Within AM05, SrLa2 [I4/mmm] is found to have a volume of the unit cell (Z = 2) of 241.0 Å³.

TiVN [P4/nmm] was studied in BEEF-vdW, where its volume of the unit cell equals 67.05 Å³ and its number of atoms in the cell equals 6.

Within DFT-PBEsol, ordered AlP0.25As0.25Sb0.5 [I-42m] is found to have a volume of the unit cell (16 atoms) of 404.4 Å³ and a volume per atom of 25.27 Å³.

Within PET-OMAD-S (machine-learned potential), Ta2VB6 [R-3m] is found to have a volume of the unit cell (hexagonal axes) of 233.2 Å³ and a number of atoms in the cell of 27.

Within SevenNet-0 (machine-learned potential), SrGeP2O8 [C2/m] is found to have a volume of the unit cell of 305.1 Å³ and a number of formula units Z of 2.

Within r²SCAN+rVV10, Nb2CS MAX phase [P63/mmc] is found to have a volume of the unit cell (8 atoms) of 109.7 Å³.

Within DFT-r2SCAN, GaSrGeH [P3m1] is found to have a volume of the unit cell (4 atoms) of 76.76 Å³.

the lithium molybdenum boride LiMo2B6 [P6/mmm] was studied in DFT-r2SCAN, where its volume of the unit cell (Z = 1) equals 75.78 Å³.

Within DFT (LDA), Xe [Fm-3m] is found to have a volume of the unit cell of 198.7 Å³, a number of atoms in the cell of 4 and a volume per atom of 49.68 Å³.

Within r²SCAN+rVV10, K2TiS2F2 [C2/m] is found to have a volume of the unit cell (14 atoms) of 272.0 Å³ and a volume per atom of 19.43 Å³.

AlGaS2Se [Cm] was studied in PET-OMAD-S (machine-learned potential), where its volume of the unit cell (Z = 2) equals 224.3 Å³.

the tungsten titanium carbide WTiC2 [R-3m] was studied in DFT-PBEsol, where its volume of the unit cell (hexagonal axes) equals 120.9 Å³ and its number of formula units Z equals 3.